First-principles data

According to r2SCAN+DMFT at 600 K with U = 5.5 eV and a fixed double counting, paramagnetic, Cr3Mn2 (I4/mmm) (u: 5.5, double counting: fixed, bands: r2scan, kelvin: 600) has a DMFT-calculated electronic gap of the paramagnet of 0.0 eV, a largest long-time local moment (z component, paramagnetic DMFT) of 1.16 μ_B and a largest unscreened (instantaneous) local moment along one axis within DMFT of 2.44 μ_B.

At the hybrid DFT (HSE06) level, a Ga vacancy in glassy Ga40O60 (at.%) (remark: this method failed its lab check; a learned potential made the glass) shows a site-to-site standard deviation of the ε(-1/-2) transition level relative to the valence band maximum of 0.15 eV, a site-to-site standard deviation of the ε(-2/-3) transition level relative to the valence band maximum of 0.41 eV and a site-to-site standard deviation of the ε(-1/-3) transition level relative to the valence band maximum of 0.27 eV.